formula	symmetry	functional	Fermi-level DOS including spin-orbit effects [per eV per atom]
Au2ZrGe	P4/mmm	r²SCAN	0.28
CoPd2Pt8	C2/m	r²SCAN	1.23
ScNiPb	P-62m	r²SCAN	0.30
PtAuSb4	P2_1/c	r²SCAN	0.43
Sr2ScPd4Sb3	P-4m2	r²SCAN	0.61
Ca5Pu3N8	R-3m	r²SCAN	0.21
TaMo7	Immm	r²SCAN	0.47
LiPd2Sn	Fm-3m	r²SCAN	0.38